DFT results

HSE06+BSE predicts that a two-dimensional crystal of SnCu2Br6 (R-3, no. 148) (1 layer thick) has a binding energy of the lowest zero-momentum exciton of 0.839 eV and a lowest bright exciton energy of 1.124 eV.
HSE06+BSE gives vacancy-ordered double perovskite ZrCs2Br6 (Fm-3m, no. 225) a binding energy of the lowest zero-momentum exciton of 1.588 eV and a lowest bright exciton energy of 2.694 eV.
HSE06+BSE predicts that NbGaO4 (C2/m, no. 12) has a binding energy of the lowest zero-momentum exciton of 1.017 eV, a lowest bright exciton energy of 4.676 eV and a refractive index at 589 nm including excitonic effects of 2.154.
HSE06+BSE predicts that Cs2UO2Cl4 (C2/m) (remark: doubtful) has a binding energy of the lowest zero-momentum exciton of 2.771 eV and a lowest bright exciton energy of 2.796 eV.
HSE06+BSE gives beta-cristobalite SiO2 (I-42d) a binding energy of the lowest zero-momentum exciton of 1.475 eV and a refractive index at 589 nm including excitonic effects of 1.501. Experiment gives SiO2 (amorphous) a refractive index of 1.46 (glass). Experiment gives SiO2 (α-quartz, P3121) an exciton binding energy of 0.6 eV (single crystal, approximate, absorption edge minus first exciton peak).
HSE06+BSE predicts that bromoform (CHBr3) (P63) (at 1.5 GPa) has a binding energy of the lowest zero-momentum exciton of 1.614 eV, a lowest bright exciton energy of 3.904 eV and a refractive index at 589 nm including excitonic effects of 2.028.
HSE06+BSE predicts that TiSnO3 (P2_1/m, no. 11) (ε_biax = +2.4% in the (010) plane) has a binding energy of the lowest zero-momentum exciton of 0.502 eV, a lowest bright exciton energy of 2.851 eV and a refractive index at 589 nm including excitonic effects of 2.510.
HSE06+BSE predicts that K2Sn2O5 (C2/m) has a binding energy of the lowest zero-momentum exciton of 0.686 eV and a lowest bright exciton energy of 2.258 eV.
HSE06+BSE predicts that Ga2AlSbO7 (Cm, no. 8) has a binding energy of the lowest zero-momentum exciton of 0.669 eV, a lowest bright exciton energy of 3.107 eV and a refractive index at 589 nm including excitonic effects of 2.002.
HSE06+BSE predicts that CH3GeNO (Pnma, no. 62) (at p = 6 GPa) has a binding energy of the lowest zero-momentum exciton of 1.599 eV, a lowest bright exciton energy of 5.340 eV and a refractive index at 589 nm including excitonic effects of 1.902.
G0W0+BSE gives ordered Sn0.5Si0.5O2 (F-43m, no. 216) a binding energy of the lowest zero-momentum exciton of 1.818 eV, a lowest bright exciton energy of 5.960 eV and a refractive index at 589 nm including excitonic effects of 1.440.
G0W0+BSE gives CaNaCO3F (P-6m2, no. 187) a binding energy of the lowest zero-momentum exciton of 1.915 eV and a refractive index at 589 nm including excitonic effects of 1.566.
HSE06+BSE gives AlB3N4 (Cm, no. 8) (ε_[100] = +1.6%, uniaxial) a binding energy of the lowest zero-momentum exciton of 0.393 eV, a lowest bright exciton energy of 4.019 eV and a refractive index at 589 nm including excitonic effects of 2.268.
HSE06+BSE predicts that SeO2 (P2_12_12_1, no. 19) (at p = 1 GPa) has a binding energy of the lowest zero-momentum exciton of 0.995 eV, a lowest bright exciton energy of 4.058 eV and a refractive index at 589 nm including excitonic effects of 2.218. Measurements on SeO2 (P42/mbc) at ambient pressure find a refractive index of 1.76 (at 589 nm).
HSE06+BSE gives C5P4 (R3c, no. 161) a binding energy of the lowest zero-momentum exciton of 0.991 eV and a lowest bright exciton energy of 2.798 eV.
HSE06+BSE predicts that CClF3 (Cmc21) (at 4 GPa) has a binding energy of the lowest zero-momentum exciton of 3.652 eV, a lowest bright exciton energy of 7.196 eV and a refractive index at 589 nm including excitonic effects of 1.595.